{"compound": "ScTiSnC", "space_group": "No. 186", "system": "tin-119 Mössbauer spectra", "method": "DFT (r2SCAN)", "isomer shift against CaSnO3 or SnO2 (Sn) [mm/s]": 2.14, "quadrupole splitting (Sn) [mm/s]": 2.75, "field gradient Vzz (Sn) [×10²¹ V/m²]": -33.1, "field gradient's asymmetry (Sn)": 0.00}
{"compound": "Zr3Rh9Sn3Si2", "space_group": "P-62m", "system": "119Sn Mössbauer spectrum", "method": "DFT (r2SCAN)", "isomer shift against CaSnO3 or SnO2 (Sn) [mm/s]": 1.43, "quadrupole splitting (Sn) [mm/s]": 0.29, "field gradient Vzz (Sn) [×10²¹ V/m²]": -3.12, "field gradient's asymmetry (Sn)": 0.82}
{"compound": "BaCu₉Sn₄", "space_group": "No. 140", "system": "tin-119 Mössbauer spectra", "method": "DFT (r2SCAN)", "isomer shift against CaSnO3 or SnO2 (Sn) [mm/s]": 1.65, "quadrupole splitting (Sn) [mm/s]": -0.94, "field gradient Vzz (Sn) [×10²¹ V/m²]": 11.0, "field gradient's asymmetry (Sn)": 0.48}
{"compound": "Gd2Au2Sn", "space_group": "P4/mbm", "system": "119Sn Mössbauer spectrum", "method": "DFT (r2SCAN)", "isomer shift against CaSnO3 or SnO2 (Sn) [mm/s]": 2.00, "quadrupole splitting (Sn) [mm/s]": -0.19, "field gradient's asymmetry (Sn)": 0.00}
{"compound": "SnPo", "space_group": "No. 160", "system": "tin-119 Mössbauer spectra", "method": "r2SCAN+rVV10", "isomer shift against CaSnO3 or SnO2 (Sn) [mm/s]": 3.31}
{"compound": "Y3RuIr2In2Sn", "space_group": "Amm2", "system": "119Sn Mössbauer spectrum", "method": "DFT (r2SCAN)", "isomer shift against CaSnO3 or SnO2 (Sn) [mm/s]": 1.67, "quadrupole splitting (Sn) [mm/s]": -0.42, "field gradient Vzz (Sn) [×10²¹ V/m²]": 4.87, "field gradient's asymmetry (Sn)": 0.44}
{"compound": "K6InSn2", "space_group": "R-3m", "system": "119Sn Mössbauer spectrum", "method": "DFT (r2SCAN)", "isomer shift against CaSnO3 or SnO2 (Sn) [mm/s]": 2.19, "quadrupole splitting (Sn) [mm/s]": -0.81, "field gradient Vzz (Sn) [×10²¹ V/m²]": 9.81, "field gradient's asymmetry (Sn)": 0.00}
{"compound": "Pd₃Sn₂P", "space_group": "No. 36", "system": "tin-119 Mössbauer spectra", "method": "DFT (r2SCAN)", "isomer shift against CaSnO3 or SnO2 (Sn) [mm/s]": 2.22, "quadrupole splitting (Sn) [mm/s]": -1.62, "field gradient Vzz (Sn) [×10²¹ V/m²]": 17.6, "field gradient's asymmetry (Sn)": 0.83}
{"compound": "MgSnP₁₄", "space_group": "No. 62", "system": "tin-119 Mössbauer spectra", "method": "DFT (r2SCAN)", "isomer shift against CaSnO3 or SnO2 (Sn) [mm/s]": 3.24, "quadrupole splitting (Sn) [mm/s]": 1.71, "field gradient Vzz (Sn) [×10²¹ V/m²]": -20.6, "field gradient's asymmetry (Sn)": 0.09}
{"compound": "Mg6Sn2Ge", "space_group": "Immm", "system": "119Sn Mössbauer spectrum", "method": "DFT (r2SCAN)", "isomer shift against CaSnO3 or SnO2 (Sn) [mm/s]": 1.71, "quadrupole splitting (Sn) [mm/s]": 0.14, "field gradient Vzz (Sn) [×10²¹ V/m²]": -1.69, "field gradient's asymmetry (Sn)": 0.16}
{"compound": "BaAg₂SnSe₄", "space_group": "No. 40", "system": "tin-119 Mössbauer spectra", "method": "r2SCAN+rVV10", "isomer shift against CaSnO3 or SnO2 (Sn) [mm/s]": 1.64, "quadrupole splitting (Sn) [mm/s]": 0.51, "field gradient Vzz (Sn) [×10²¹ V/m²]": -6.05, "field gradient's asymmetry (Sn)": 0.34}
{"compound": "PuIrSn", "space_group": "P-62m", "system": "119Sn Mössbauer spectrum", "method": "DFT (r2SCAN)", "isomer shift against CaSnO3 or SnO2 (Sn) [mm/s]": 1.66}
{"compound": "SnH₆C₂OSF₂", "space_group": "No. 2", "system": "tin-119 Mössbauer spectra", "method": "r2SCAN+rVV10", "isomer shift against CaSnO3 or SnO2 (Sn) [mm/s]": 3.20, "quadrupole splitting (Sn) [mm/s]": 2.22, "field gradient Vzz (Sn) [×10²¹ V/m²]": -26.7, "field gradient's asymmetry (Sn)": 0.07}
{"compound": "half-Heusler YAuSn", "system": "tin-119 Mössbauer spectra", "method": "DFT (r2SCAN)", "isomer shift against CaSnO3 or SnO2 (Sn) [mm/s]": 1.74, "quadrupole splitting (Sn) [mm/s]": 0.00}
{"compound": "Ti₅NbSn₃", "space_group": "No. 193", "system": "tin-119 Mössbauer spectra", "method": "DFT (r2SCAN)", "isomer shift against CaSnO3 or SnO2 (Sn) [mm/s]": 1.59}
{"compound": "Zr₄PdSn", "space_group": "No. 124", "system": "tin-119 Mössbauer spectra", "method": "DFT (r2SCAN)", "isomer shift against CaSnO3 or SnO2 (Sn) [mm/s]": 1.71, "quadrupole splitting (Sn) [mm/s]": -1.54, "field gradient Vzz (Sn) [×10²¹ V/m²]": 18.6, "field gradient's asymmetry (Sn)": 0.00}